Calculated properties

* Cd₂Li₂KCsO₄ (Cm, #8): BLYP unit cell volume 360.5 Å³, number of formula units Z 2, volume per atom 18.03 Å³